First-principles data

With r2SCAN+rVV10, we obtain for STc₃Te₄Th₈ in No. 166 an energy above hull (E_hull) of 17 meV atom⁻¹, an E_coh per atom of 6.19 eV/atom, a density of states at the Fermi level of 0.64 per eV per atom, a Sommerfeld constant without mass enhancement of 24.2 mJ/(mol K²), a calculated density of 9.64 g/cm³ and a heat of formation with spin-orbit effects included of -0.939 eV/atom.
Calculations on tin niobium oxide (SnNb₃O₆) in No. 193 with r2SCAN yield an energy above hull (E_hull) of 202 meV atom⁻¹, an E_coh per atom of 6.27 eV/atom, a density of states at the Fermi level of 0.24 per eV per atom, a Sommerfeld constant without mass enhancement of 5.8 mJ/(mol K²), a calculated density of 5.79 g/cm³ and a heat of formation with spin-orbit effects included of -2.307 eV/atom.
Calculations on cubic perovskite CaCsF₃ with r2SCAN yield a lattice vibrational entropy at 50 K of 20.5 J/(mol K), a lattice vibrational entropy at 100 K of 58.5 J/(mol K), a lattice vibrational entropy at 200 K of 121.0 J/(mol K), a lattice vibrational entropy at 298 K of 164.5 J/(mol K), a lattice vibrational entropy at 600 K of 247.5 J/(mol K) and a lattice vibrational entropy at 1000 K of 310.5 J/(mol K).
With r2SCAN, we obtain for zirconium platinum silicide (ZrPtSi) in No. 62 a minimum optical phonon frequency ω_min at the Γ point (imaginary modes negative) of 77.14 cm^-1, an average linear CTE at room temperature of 7.841 ppm/K, a Gruneisen gamma at room temperature of 2.018, a constant-pressure heat capacity at room temperature of 68.67 J/(mol K) and a S(298.15 K) of 87.78 J/(mol K).